Calculated properties

SOGGA11 gives VW (P21/m) a cell volume V (Z = 2) of 60.53 Å³.